Calculated properties

At the PET-MAD-S 1.6+D3(BJ) (machine-learned potential) level, Ga5P3As2 in R3m, #160 shows a conventional cell volume (hexagonal axes) of 626.8 Å³ and a number of formula units Z of 3. According to MACE-MPA-0 (machine-learned potential), Y2Sc2AlInAs6 in P2/m has a unit cell volume of 268.8 Å³ and a number of formula units Z of 1.